| Compound | Space group | Case | Functional | Result | experimental value |
|---|---|---|---|---|---|
| 2H-tungsten diselenide | - | +4.5% shear strain between [11-20] and [0001] | HSE06+D3(BJ) | calculated direct band gap 1.943 eV | unstrained WSe2 (2H, P63/mmc): smallest direct gap 1.78 eV (single crystal, 117 K, A exciton series limit, n = 2 to 5, thickness above 200 nm, exciton absorption series) |
| pyridine iodine monochloride (C$_{5}$H$_{5}$NICl) | P-1 | - | r2SCAN+SOC | electronic band gap at the r2SCAN+SOC level 1.56 eV | - |
| Tb$_{2}$Fe$_{3}$Si$_{5}$ | P4/mnc | - | r²SCAN | volume per atom 14.7 Å³ per atom | - |
| spinel Cu$_{2}$GeO$_{4}$ | I4$_{1}$/amd | - | r2SCAN+U | crystal density 5.88 g/cc; energy above the lowest-energy combination of other phases 16 meV/atom | - |
| CuPtGaO4 | Imma | - | HSE06+SOC | thermoelectric power of the undoped crystal at 900 K -730 μV K⁻¹ | - |
| MgCl2·4H2O | Pbcn | - | r2SCAN+rVV10 | EFG tensor eigenvalue V$_{zz}$ for Mg 2.17 ×10²¹ V/m²; quadrupole asymmetry parameter for magnesium 0.41; unsigned quadrupole coupling constant (QCC) of Mg 10.4 MHz; highest NQR transition frequency for Mg 3.04 MHz; EFG tensor eigenvalue V$_{zz}$ for Cl 2.20 ×10²¹ V/m²; quadrupole asymmetry parameter for chlorine 0.71 | - |
| Ni$_{2}$MnPtO$_{8}$ | P2/m | - | HSE | calculated band-gap energy 0.00 eV | - |
| rhombohedral Ba$_{3}$W$_{2}$O$_{9}$(11-23)/orthorhombic Na$_{2}$PtO$_{2}$(001) junction | - | - | r2SCAN+rVV10 with HSE06 band edges | valence band discontinuity ΔE$_{v}$ (positive if higher in Ba$_{3}$W$_{2}$O$_{9}$) -2.86 eV; conduction band discontinuity ΔE$_{c}$ (positive if higher in Ba$_{3}$W$_{2}$O$_{9}$) -1.13 eV | - |
| GdY$_{2}$PtAu$_{2}$In$_{3}$ | Amm2 | - | r²SCAN | total magnetic moment per atom 0.00 Bohr magnetons per atom | - |
| RbC | Immm | - | PBE0 | calculated band-gap energy 5.13 eV | - |
| SrAgCrTe3 | P21/m | - | r2SCAN+rVV10 | occupation n_5p per Te atom 4.8; VBM-referenced center of mass of the occupied Te 5p partial DOS -2.95 eV | - |
| Cs$_{3}$RbTe$_{2}$ | P-4m2 | - | r²SCAN | m$_{h}$* (harmonic average over directions) 2.075 m_0 | - |
| LiLaS2 | P21/c | - | r²SCAN | EFG tensor eigenvalue V$_{zz}$ for Li 0.093 ×10²¹ V/m²; quadrupole asymmetry parameter for lithium 0.74; unsigned quadrupole coupling constant (QCC) of Li 0.090 MHz; highest NQR transition frequency for Li 0.049 MHz; EFG tensor eigenvalue V$_{zz}$ for La -4.15 ×10²¹ V/m²; quadrupole asymmetry parameter for lanthanum 0.96 | - |
| Ga3PTe3 | Cm | holes | HSE06+SOC | (S²σ/τ)_max at room temperature subject to abs(S) ≥ 100 μV/K 7.1 ×10¹⁰ W/(m K² s) | - |
| RbPbRhCl6 | P312 | - | r2SCAN+rVV10 | CBM effective mass 4.50 m_0 | - |
| TlMnGaF$_{6}$ | P312 | - | r2SCAN+U | magnetic polarization J 0.39 T | - |
| Nd$_{63}$Hf | Fm-3m | - | r²SCAN | ΔH$_{f}$ 0.03 eV/atom | - |
| ZrTiMo | P3m1 | - | r2SCAN+rVV10 | calculated band-gap energy 0.00 eV | - |
| RuPdGa2 | P4/mmm | - | r²SCAN | C$_{11}$ 288 GPa; C$_{12}$ 155 GPa; C$_{13}$ 132 GPa; C$_{33}$ 290 GPa; C$_{44}$ 67.7 GPa; C$_{66}$ 91.4 GPa | - |
| Mo4Fe3 | P6/mmm | - | r2SCAN+SOC | magnetocrystalline anisotropy constant 3.88 MJ/m³; magnetocrystalline anisotropy energy 0.78 meV per magnetic atom | - |
| okayamalite (Ca$_{2}$SiB$_{2}$O$_{7}$) | - | P$_{Si}$ | r2SCAN with HSE06 band edges | (−/+) thermodynamic transition level above the valence band edge 5.53 eV; (−/+) thermodynamic transition level below the conduction band edge 2.19 eV; (2−/−) thermodynamic transition level above the valence band edge 6.80 eV; (2−/−) thermodynamic transition level below the conduction band edge 0.92 eV; (3−/2−) thermodynamic transition level above the valence band edge 6.81 eV; (3−/2−) thermodynamic transition level below the conduction band edge 0.92 eV | - |
| C14H16FN5O3 | P-1 | - | HSE | calculated minimum direct energy gap 3.27 eV; calculated E$_{g}$^SOC 3.25 eV | - |
| Li$_{2}$PbCeCl$_{8}$ | P-1 | - | r2SCAN+rVV10 shifted to the HSE06 gap | calculated offset of the absorption onset above the band gap 0.21 eV; direct optical absorption onset E$_{onset}$ at 10 μm⁻¹ 2.51 eV; optical absorption coefficient for vertical transitions at a wavelength of 589 nm 0.00 per μm; maximum theoretical PV efficiency for a 0.5-micrometer-thick absorber (direct absorption only) 13.2 % | - |
| MnFe3Pt12 | P4/mmm | - | r²SCAN | total magnetic moment per atom 0.02 Bohr magnetons per atom | - |